formula	space group	case	functional	thermopower at room temperature for a doping level of 1e+18 cm⁻³ [μV/K]	thermopower at room temperature for a doping level of 1e+19 cm⁻³ [μV/K]	thermopower at room temperature for a doping level of 1e+20 cm⁻³ [μV/K]
α-K$_{2}$ZnBr$_{4}$	-	free carriers (electrons)	HSE06 with spin–orbit coupling	-366	-180	-53
Zn$_{3}$BeO$_{4}$	Pmn2$_{1}$, #31	free carriers (electrons)	HSE06 with spin–orbit coupling	-348	-164	-46